## trigonal HfP2O6Cl2 (P-3m1)
HSE06+D3 results
volume of the conventional unit cell: 180.7 Å³
number of formula units Z: 1
volume per atom: 16.43 Å³

## monoclinic Sc6As2S (C2/m)
r²SCAN+rVV10 results
volume of the conventional unit cell (Z = 2): 362.8 Å³
volume per atom: 20.15 Å³

## tetragonal ordered In0.75Ga0.25Sb (I-42m)
r²SCAN+rVV10 results
volume of the conventional unit cell: 528.0 Å³
number of atoms in the cell: 16

## tetragonal BaAgSi3 (I4mm)
r2SCAN results
volume of the conventional unit cell (10 atoms): 210.2 Å³
volume per atom: 21.02 Å³